Computed values

Calculations on HgSn3SbAs [P21/m] with r²SCAN+rVV10 yield a volume of the unit cell (Z = 2) of 316.8 Å³.
With MACE-MPA-0 (machine-learned potential), we obtain for N<sub>2</sub>TaV [P-6m2] a volume of the unit cell (4 atoms) of 39.77 Å³ and a volume per atom of 9.943 Å³.
Calculations on Hg3MgS4 [P-43m] with PET-OMAD-S (machine-learned potential) yield a volume of the unit cell of 196.3 Å³, a number of formula units Z of 1 and a volume per atom of 24.54 Å³.
Calculations on Mo4O4(PO4)5 [Cc] with r²SCAN+U yield a volume of the unit cell of 1907 Å³, a number of formula units Z of 4 and a volume per atom of 14.45 Å³.
Calculations on TiIr2Ga [I4/mmm] with r²SCAN yield a volume of the unit cell (Z = 2) of 114.5 Å³.
Calculations on TlAlCl4 [I4/mcm] with PET-MAD-S 1.6 (machine-learned potential) yield a volume of the unit cell (Z = 4) of 621.5 Å³.
With r²SCAN+rVV10, we obtain for MgNa<sub>2</sub>S<sub>4</sub>Si [Pc] a volume of the unit cell of 344.5 Å³ and a number of formula units Z of 2.
With r²SCAN, we obtain for LaAlTeSe [Pm] a volume of the unit cell (Z = 3) of 330.5 Å³.
Calculations on MoP<sub>3</sub>V<sub>2</sub> [R32] with LDA yield a volume of the unit cell (hexagonal axes) of 235.6 Å³, a number of formula units Z of 3 and a volume per atom of 13.09 Å³.
With r²SCAN, we obtain for Ca<sub>3</sub>IrZn<sub>2</sub> [Pnma] a volume of the unit cell (Z = 4) of 610.3 Å³.
With r²SCAN, we obtain for ZrGeAs [P4/nmm] a volume of the unit cell (Z = 2) of 113.6 Å³.
Calculations on BrNbSe [P6<sub>3</sub>mc] with r²SCAN+D4 yield a volume of the unit cell (Z = 2) of 136.1 Å³ and a volume per atom of 22.68 Å³.
With PBE, we obtain for ZrPtSi [Pnma] a volume of the unit cell of 198.6 Å³ and a number of atoms in the cell of 12.
With PBE, we obtain for rock-salt HfN a volume of the unit cell (8 atoms) of 92.63 Å³.
With r²SCAN, we obtain for Cd<sub>5</sub>SSe<sub>2</sub>Te<sub>2</sub> [R3m] a volume of the unit cell (hexagonal axes) of 732.8 Å³ and a number of formula units Z of 3.
With HSE06+D3, we obtain for AgCN [P6mm] a volume of the unit cell (3 atoms) of 60.25 Å³ and a volume per atom of 20.08 Å³.